| Crystal | Symmetry | Case | Functional | Remark | Result |
|---|---|---|---|---|---|
| Co2S3 | P-31c | - | r²SCAN | - | per-atom electron population of the occupied Co(3d) states 7.6; occupied Co 3d band center relative to the Fermi level -2.14 eV; per-atom electron population of the occupied S(3p) states 4.5; occupied S 3p band center relative to the Fermi level -4.02 eV |
| ordered Sn0.75Ge0.25O | R3 | - | r²SCAN+rVV10 | - | calculated direct band gap 1.79 eV |
| GdMnCo4 | F-43m | - | r²SCAN | not the ground state | volume per atom 14.1 Å³/atom |
| Y4Co2Cu | Cm | - | r²SCAN | - | volume per atom 23.4 Å³/atom |
| MnSiO3 (manganese(II) metasilicate) | Pbcn | (010) surface, terminated by MnO2 over Mn, from the bulk band edges | HSE | - | surface ionization potential (IP) 6.66 eV |
| ZrSiC2 | R3m | - | HSE | - | volume per atom 13.2 Å³/atom |
| simple cubic arsenic | - | - | r²SCAN | - | electronic DOS at the Fermi energy 0.39 per eV per atom |
| C19H13BrO2 | P21 | - | r²SCAN+rVV10 | - | shortest C–H bond length 1.08 Å; shortest C–O bond length 1.21 Å; NN C–C separation 1.37 Å; shortest C–Br bond length 1.96 Å |
| TlYMgBr6 | P-31c | - | r²SCAN+rVV10 | - | zz component of the Tl electric-field-gradient tensor in its principal axis system -1.73 ×10²¹ V/m²; EFG asymmetry (Tl) 0.00; zz component of the Y electric-field-gradient tensor in its principal axis system 0.49 ×10²¹ V/m²; EFG asymmetry (Y) 0.00; zz component of the Mg electric-field-gradient tensor in its principal axis system -0.122 ×10²¹ V/m²; EFG asymmetry (Mg) 0.00 |
| Zr2Co5AlB2 | P4/mbm | - | r²SCAN | - | average partial charge on zirconium by Bader partitioning 1.61 e; average partial charge on cobalt by Bader partitioning -0.71 e; average partial charge on aluminum by Bader partitioning 1.57 e; average partial charge on boron by Bader partitioning -0.62 e |
| monoclinic zirconium(IV) oxide | - | O self-interstitial paired with a substitutional Si impurity at the Zr site | HSE | the host may rearrange around Si_Zr–O_i(+2) | E(2+/+) - E_VBM 1.03 eV; E_CBM - E(2+/+) 4.18 eV |
| Sc4ON | Imma | - | r²SCAN | - | zz component of the O electric-field-gradient tensor in its principal axis system 0.39 ×10²¹ V/m²; EFG asymmetry (O) 0.49; absolute value of the nuclear quadrupole coupling constant of oxygen 0.244 MHz; highest ν_NQR(O) 0.070 MHz; zz component of the N electric-field-gradient tensor in its principal axis system -0.37 ×10²¹ V/m²; EFG asymmetry (N) 0.11 |
| Sc6TiSe8 | Fm-3m | - | r²SCAN | - | average partial charge on scandium by Bader partitioning 1.66 e; average partial charge on titanium by Bader partitioning 1.39 e; average partial charge on selenium by Bader partitioning -1.42 e |
| Sr2In7Ge | P-4m2 | - | r²SCAN | - | imaginary dielectric function ε2 (interband only) at 3 eV 16; imaginary dielectric function ε2 (interband only) at 5 eV 3.6 |
| Ba4SbO6 | R-3c | - | HSE | - | incompressibility 68 GPa |
| SrGe2Se3 | P-3m1 | - | DFT-LDA | - | frequency of the lowest Γ-point optical mode (negative values denote imaginary frequencies) 11.73 1/cm |
| Al0.8125Ga0.1875As0.125P0.875/Al0.1875Ga0.8125P on GaP(001) | - | - | HSE06 + SOC | - | CBO (Al0.1875Ga0.8125P − Al0.8125Ga0.1875As0.125P0.875) 0.391 eV; VBO (Al0.8125Ga0.1875As0.125P0.875 − Al0.1875Ga0.8125P) -0.245 eV; calculated Eg(Al0.8125Ga0.1875As0.125P0.875) 2.087 eV; calculated Eg(Al0.1875Ga0.8125P) 2.233 eV |
| KRhUS3 | Cmcm | - | r²SCAN | - | Fermi-level density of states g(EF) in the presence of SOC 0.39 per eV per atom |
| C12H17FN2O3 | P-1 | - | r²SCAN+rVV10 | - | elastic stiffness C11 22.1 GPa; elastic stiffness C12 10.3 GPa; elastic stiffness C13 9.8 GPa; elastic stiffness C22 21.5 GPa; elastic stiffness C23 11.0 GPa; elastic stiffness C33 20.4 GPa |
| LiAlI4 (lithium aluminum iodide) | I-4 | - | HSE | - | calculated E_gap 4.56 eV |
| ScPt2Zn4 | P42/mnm | - | r²SCAN | - | CIELAB lightness 79; CIELAB red-green coordinate a* 4; CIELAB b* 2; CIELAB chroma C* 4 |
| Pb2InPuBr8 | P2/m | - | HSE | - | calculated E_gap 2.14 eV |
| Ca4SiN4 | P21/c | substitutional S impurity at the N site, Wyckoff 4e, x = 0.4, y = 0.53, z = 0.6 | HSE | - | E(+/0) - E_VBM 2.43 eV; donor ionization energy (+/0) 0.03 eV |
| ScZrRh6 | P63/mmc | - | r²SCAN | - | electronic DOS at the Fermi energy 0.97 per eV per atom |
| ScInS3 | Cmc21 | two-dimensional structure, 1L nanosheet | DFT-LDA | - | hole eff. mass (directional harmonic avg.) 0.371 m0 |
| Ti0.75Hf0.25Si | Pnma | random alloy | r²SCAN | - | volume per atom 15.3 Å³/atom |
| Y3CuIn3Ge2 | P-62m | - | r²SCAN | - | plasma frequency 3.39 eV; rms band velocity at the Fermi level 4.92 ×10⁵ m/s; ρ0λ product 21.9 ×10⁻¹⁶ Ω m²; ħω_p,min 3.29 eV; highest plasma frequency ωp in any direction 3.43 eV; figure of merit ρλ along the optimal transport axis 21.0 ×10⁻¹⁶ Ω m² |
| Rb3Lu(BO3)2 | P-3m1 | - | r²SCAN | - | electron effective mass 0.55 m0 |
| LaCeN2 | R-3m | - | HSE | - | calculated E_gap 0.00 eV |
| HgIn4P4S | R3m | substitutional Ni impurity at the In site, 3a site (0, 0, 0.4), most favorable growth conditions for the defect | r²SCAN+rVV10 with HSE06 band edges | - | defect formation energy at mid-gap 2.38 eV |
| RbCsAg3AuP2 | Cm | - | GGA-PBEsol | - | hole eff. mass (directional harmonic avg.) 0.281 m0; Voigt–Reuss–Hill shear modulus 5.07 GPa; isotropic Young's modulus in the Voigt–Reuss–Hill (VRH) scheme 14.45 GPa; largest normal-mode wavenumber at the simulation cell's Brillouin-zone center 427.3 1/cm; ΔE_mix vs. I-4m2 RbCsAu4P2 and I-4m2 RbCsAg4P2 -2.810 meV atom⁻¹; Poisson's ratio from the Hill-averaged bulk and shear moduli 0.427 |
| Hf2TiSiC4 | P3m1 | - | GGA-PBEsol | - | hole eff. mass (directional harmonic avg.) 2.955 m0; Voigt–Reuss–Hill shear modulus 45.85 GPa; isotropic Young's modulus in the Voigt–Reuss–Hill (VRH) scheme 126.0 GPa; c11 242.9 GPa; c12 121.5 GPa |